DFT results

We ran DFT (r2SCAN) on Ti₅CoAs₂ (titanium cobalt arsenide) in I4/mcm and found that its net magnetisation is 1.77 μB per formula unit.
When SeS₃I in P-1 is calculated with r²SCAN+rVV10, the net magnetisation is 0.00 μB per formula unit.
When the Mn-Al compound MnAl₄ in Im-3m is calculated with hybrid DFT (HSE06), the net magnetisation is 0.00 μB per formula unit.
When PbFeCaSrO₆ in F-43m is calculated with AM05 (remark: another spin order may be lower), the net magnetisation is 3.53 μB per formula unit.
When Fe3Co3Pt4 in P3m1 is calculated with rVV10 (remark: another spin order may be lower), the net magnetisation is 14.01 μB per formula unit.
We ran DFT (r2SCAN) on Ta₄Nb₂C₅ (tantalum niobium carbide) in C2/m and found that its net magnetisation is 0.00 μB per formula unit.
When CeIr2Si2 in I4/mmm is calculated with DFT (r2SCAN), the net magnetisation is 0.00 μB per formula unit.
When Ti₃Si₂B₂ in P-3m1 is calculated with DFT (r2SCAN), the net magnetisation is 0.00 μB per formula unit.
We ran hybrid DFT (HSE06) on MgHF in C2/m and found that its net magnetisation is 0.00 μB per formula unit.
When Sr₂CO₆Se in P2₁/m is calculated with DFT (r2SCAN), the net magnetisation is 0.00 μB per formula unit.
We ran DFT (r2SCAN) on the Mg-Ag-Al compound MgAg₄Al₃ in Im-3m and found that its net magnetisation is 0.00 μB per formula unit.
We ran r²SCAN+rVV10 on CdAg₂GeTe₃Se in Cm and found that its net magnetisation is 0.00 μB per formula unit.
When the Fe-Sn compound Fe₆Sn₂₃ in Fm-3m is calculated with DFT (r2SCAN), the net magnetisation is 0.00 μB per formula unit.
When alpha-tellurium(IV) oxide is calculated with hybrid DFT (HSE06), the net magnetisation is 0.00 μB per formula unit.
When antiperovskite SnLa₃C is calculated with DFT (r2SCAN), the net magnetisation is 0.00 μB per formula unit.
We ran r²SCAN+rVV10 on Be₅Sb₂Te₄ in C222₁ and found that its net magnetisation is 0.00 μB per formula unit.